DFT results

Task: estimate the r²SCAN result for Zn2CuBa [R-3m].
Answer: Ba-site Vzz -15.9 ×10²¹ V/m², EFG asymmetry parameter η at the Ba site 0.00, absolute value of the nuclear quadrupole coupling constant of barium 90.8 MHz, highest nuclear quadrupole resonance frequency of barium 45.4 MHz, Cu-site Vzz 3.27 ×10²¹ V/m² and EFG asymmetry parameter η at the Cu site 0.00

Q: What does r2SCAN+rVV10 give for C12H16Cl2MnN2O3 [P-1]?
A: The Mn-site Vzz is -3.40 ×10²¹ V/m², the EFG asymmetry parameter η at the Mn site is 0.30, the absolute value of the nuclear quadrupole coupling constant of manganese is 27.1 MHz and the highest nuclear quadrupole resonance frequency of manganese is 7.99 MHz.

Task: estimate the r²SCAN result for eta-Al2NiTi3O.
Answer: Ti-site Vzz -1.79 ×10²¹ V/m², EFG asymmetry parameter η at the Ti site 0.73, absolute value of the nuclear quadrupole coupling constant of titanium 10.7 MHz, highest nuclear quadrupole resonance frequency of titanium 2.16 MHz, Ni-site Vzz -2.54 ×10²¹ V/m² and EFG asymmetry parameter η at the Ni site 0.00

Task: estimate the r2SCAN+rVV10 result for LuCsS2 [R-3m].
Answer: Cs-site Vzz -19.6 ×10²¹ V/m², EFG asymmetry parameter η at the Cs site 0.00, absolute value of the nuclear quadrupole coupling constant of cesium 1.62 MHz, highest nuclear quadrupole resonance frequency of cesium 0.348 MHz, Lu-site Vzz 4.74 ×10²¹ V/m² and EFG asymmetry parameter η at the Lu site 0.00